W2Ta (space group I4/mmm); DFT-PBE; min. optical phonon freq. at Γ (imag. as negative) 159.3 cm-1
YGa2 (space group P6/mmm); DFT-PBEsol; density of electronic states g(E) within roughly 0.2 eV on either side of the Fermi level 0.411 states/eV per atom; ⟨vF⟩ 6.398 10⁵ m/s; direction-averaged Drude plasma frequency 4.879 eV; bare in-plane plasma frequency ωp,ab 5.159 eV; Drude plasma frequency for light polarized along c 4.266 eV; orientationally averaged ρλ figure of merit 14.40 10⁻¹⁶ Ω m²